Within PET-OMAD-S (machine-learned potential), ScCuAs2 (space group P4/nmm) (remark: without LO-TO splitting) is found to have a highest zone-center phonon of 232 cm-1.